hexagonal lithium pertechnetate (LiTcO4) [P63mc, No. 186] by PBE → unit cell volume (12 atoms) 306.5 Å³
Na2ScAsS4 [P2/m] by HSE06 → unit cell volume 160.6 Å³, number of atoms in the cell 8, volume per atom 20.08 Å³
Lu4AsS3 [I4/mmm] by r²SCAN+rVV10 → unit cell volume (Z = 2) 319.5 Å³
tetragonal BaY4Ca [P4/mmm, No. 123] by WC → unit cell volume 208.7 Å³, number of formula units Z 1
MgZnSSe [Pmm2] by LDA → unit cell volume 87.31 Å³, number of formula units Z 1
triclinic C14H20N2S2 [P-1, No. 2] by r²SCAN+rVV10 → unit cell volume 679.4 Å³, number of formula units Z 2, volume per atom 8.940 Å³
rhombohedral MgZnO2 [R-3m, No. 166] by r2SCAN → unit cell volume (hexagonal axes) 113.9 Å³, number of formula units Z 3, volume per atom 9.490 Å³
Heusler Ru2TiAl [Fm-3m, No. 225] by PBE → unit cell volume 225.8 Å³, number of atoms in the cell 16
Hf2ZrTiO8 [P2] by PBE → unit cell volume 163.7 Å³, number of formula units Z 1
tetragonal ZrV [P4/nmm, No. 129] by r2SCAN → unit cell volume (Z = 2) 72.75 Å³
hexagonal NaInSe2 [P-6m2, No. 187] by WC → unit cell volume (Z = 1) 104.8 Å³
tetragonal TiInN2 [P4/mmm, No. 123] by PBEsol → unit cell volume (4 atoms) 44.44 Å³